DFT-r2SCAN gives RuAuNi4Si6 in #25 a conventional cell volume (12 atoms) of 149.6 Å³. DFT-PBEsol gives Bi2SbTe3 in #164 a unit cell volume (6 atoms) of 187.1 Å³. PET-MAD-S 1.6 (machine-learned potential) gives Na3SI in #221 a conventional cell volume (Z = 1) of 147.6 Å³ and a volume per atom of 29.51 Å³. DFT-PBEsol gives NaTbO2 in #74 a volume of the unit cell (32 atoms) of 427.8 Å³. PET-MAD-S 1.6 (machine-learned potential) gives Ta4GaTeSe3S4 in #160 a volume of the unit cell (hexagonal axes, 39 atoms) of 864.0 Å³. DFT-PBEsol predicts that ZrB in #62 has a unit cell volume (Z = 4) of 105.7 Å³. DFT-HSE06 gives LaPd2 in Fd-3m a cell volume of 481.7 Å³, a number of atoms in the cell of 24 and a volume per atom of 20.07 Å³. TM predicts that Ba2WTiO6 in Fm-3m has a conventional cell volume (40 atoms) of 523.6 Å³ and a volume per atom of 13.09 Å³. DFT-PBEsol predicts that ordered Cd0.5Mg0.25Zn0.25S0.25Te0.75 in #8 has a unit cell volume (32 atoms) of 955.5 Å³ and a volume per atom of 29.86 Å³. HSEsol predicts that BaGa2GeSe6 in #1 has a volume of the conventional unit cell (Z = 1) of 262.3 Å³. PET-OMat-S (machine-learned potential) gives YPb3 in Pm-3m a cell volume (Z = 1) of 117.6 Å³. DFT-PBEsol gives Bi2RuFeO6 in P4/mmm a unit cell volume of 118.4 Å³ and a number of formula units Z of 1.